Calculated properties

Task: estimate the DFT-r2SCAN result for TiVB<sub>2</sub> (#38).
Answer: cell volume V (Z = 2) 77.84 Å³

Task: estimate the DFT-r2SCAN result for BO (boron monoxide) (#58).
Answer: cell volume 87.60 Å³ and number of formula units Z 4

Task: estimate the r2SCANh result for AgBi23Al8O48 (Pm).
Answer: unit cell volume (Z = 1) 1206 Å³

Task: estimate the DFT-r2SCAN result for Ag<sub>3</sub>AuS<sub>2</sub> (#155).
Answer: cell volume V (hexagonal axes) 427.3 Å³ and number of formula units Z 3